Simulation summary

Formula; Symmetry; Theory; Theoretical band gap [eV]
ScGaN₂; Pmc2₁; HSE06; 3.7